First-principles data

Compound  Symmetry  System  Functional  Result
orthorhombic Ni5Pt6Zn  Immm, orthorhombic  -  r2SCAN  d_NN(Ni–Pt) 2.60 Å; d_NN(Pt–Zn) 2.65 Å
rhombohedral Ba(PF6)Cl  R3m, rhombohedral  -  r2SCAN  calculated minimum direct band gap 6.22 eV
tetragonal Ni5SiAs  P4/mmm, tetragonal  +1% [001] uniaxial strain  PBEsol  lowest ω_opt(Γ) (< 0 if imaginary) 147.8 cm⁻¹
monoclinic CsPaTe2Cl  P21/m, monoclinic  -  r2SCAN+rVV10  maximum integrated spin magnetization within an atomic sphere 0.96 μB
monoclinic Ba2Ag5LaSe5S  Cm, monoclinic  -  r2SCAN  volume 26.2 Å3/atom
tetragonal Rb2K2OAt2  I4/mmm, tetragonal  -  r2SCAN+rVV10  per-atom electron population of the occupied At(6p) states 5.7; VBM-referenced center of mass of the occupied At 6p partial DOS -3.11 eV
tetragonal Cs2CdPdCl6  I4/mmm, tetragonal  -  r2SCAN+rVV10 shifted to the HSE06 gap  calculated offset of the absorption onset above the band gap 0.43 eV; optical absorption edge at 10 μm⁻¹ (direct transitions only) 2.31 eV; direct absorption coefficient at 589 nm 0.00 per μm; maximum theoretical PV efficiency for a 0.5-micrometer-thick absorber (direct absorption only) 12.4 %
triclinic C26H37ClO6SSi  P1, triclinic  -  r2SCAN+rVV10  electric field gradient V_zz at Cl 37.9 ×10²¹ V/m²; EFG asymmetry parameter η at the Cl site 0.10; Cl NQCC (absolute value) 74.9 MHz; highest NQR transition frequency for Cl 37.5 MHz
SrMg2Zn2Si2  R-3m  -  r2SCAN  bare intraband plasma frequency ħω_p 4.96 eV; minimum principal-axis bare plasma energy ħω_p,min 2.35 eV; position of the lowest plasmon resonance 12.80 eV; solar absorptance at zero transmittance 45 %; VLT (10 nm film) 22 %; hyperbolic bandwidth 0.00 eV
rhombohedral VMn4Co10Ge5  R-3m, rhombohedral  -  r2SCAN  density of states at the Fermi level 0.26 per eV per atom
MnNi6In  P4/mmm  -  AM05+SOC  calculated bandgap energy 0.00 eV
tetragonal Zr3Pt4Sb4  I-42m, tetragonal  -  PBEsol  volume 22.8 Å3/atom